Compound, Space group, Theory, Remark, Result
"I-42d copper aluminum diselenide (101)/Fm-3m calcium fluoride (111) stack, lattice match 2", -, r2SCAN+rVV10, -, W_sep 0.572 J m-2; minimum atom–atom distance between film and substrate 1.70 angstrom; dipole potential step across the interface 1.69 eV
Ba2AgTl3, Cm, DFT (r2SCAN), -, reflectance dip wavelength 570 nm; minimum reflectance of the dip 54 %
La3Zn2Ga, #123, HISS, -, density of states within about 0.4 eV of the Fermi energy 0.747 states/eV per atom
tin disulfide/antimony triiodide heterobilayer, -, r2SCAN+rVV10, -, interfacial binding energy (Eb) 10.45 meV/Å²; interfacial distance 3.608 angstrom; interlayer dipole step 0.04 eV
K2LuAlO4, #10, DFT (PBEsol), without LO-TO splitting, ω_max(Γ) 573 1/cm
Ru5Ni, P-6m2, DFT (PBEsol), -, lowest Γ-point phonon frequency excluding acoustic modes (imaginary reported as negative) 83.41 1/cm
CoP4O11, P21/c, r2SCAN+U, -, distance between the nearest phosphorus and oxygen atoms 1.46 angstrom; distance between the nearest cobalt and oxygen atoms 2.05 angstrom
CsTlPbS2, #12, r2SCAN+rVV10, -, Cs 5p PDOS per atom integrated over occupied states 5.9; band center ε_5p − E_VBM of occupied Cs states -8.82 eV; Tl 6s PDOS per atom integrated over occupied states 1.8; band center ε_6s − E_VBM of occupied Tl states -4.81 eV; Tl 6p PDOS per atom integrated over occupied states 1.1; Pb 6s PDOS per atom integrated over occupied states 1.9